[r²SCAN+rVV10] AuBiK2 (P-3m1): cell volume V (Z = 1) = 156.6 Å³